Calculated properties

Calculations on triclinic Ba₂P₂TeO₉ (space group P1̄) with hybrid DFT (HSE06) yield a theoretical bandgap energy of 5.17 eV.
Calculations on pyrite-type RhSe₂ (space group Pa3̄) with HSE03 yield a theoretical bandgap energy of 0.00 eV. As measured, RhSe2 (IrSe2 structure, Pnma) has an optical gap of 0.6 eV (polycrystal, n-type).
Calculations on rucklidgeite (Bi₂PbTe₄) (space group R3̄m) with hybrid DFT (HSE06) yield a theoretical minimum direct energy gap of 0.94 eV.
With DFT (PBEsol), we obtain for tetragonal ordered Ga₀.₂₅Al₀.₇₅N (space group I4̄2m) (remark: doubtful) a direction-averaged hole mass m_h (harmonic mean) of 0.609 mₑ.
With r2SCAN+rVV10, we obtain for triclinic LiCu₅BeBF₁₆ (space group P1) a net spin moment of 0.00 μB per atom.
With DFT (PBEsol), we obtain for cubic ordered Ba₀.₇₅Sr₀.₂₅Cl₂ (space group Pm3̄m) a calculated density of 3.558 g/cm3, a mean nearest-neighbour (NN) spacing of 3.055 Å, an a-axis length of 7.150 Å, an average distance between Sr and its 8 nearest neighbours of 3.034 Å and an average distance between Ba and its 8 nearest neighbours of 3.117 Å.
Calculations on sphalerite-type CdTe with DFT (PBEsol) yield a bulk modulus K of 42 GPa. Experiment gives CdTe (F-43m) a bulk modulus of 42 GPa (cubic ZnS type, mean cation polyhedral modulus, equals crystal's by symmetry).
With DFT (r2SCAN), we obtain for Zr9Be8Si4Te3 (space group P-62m) a formation energy per atom of -0.75 eV per atom.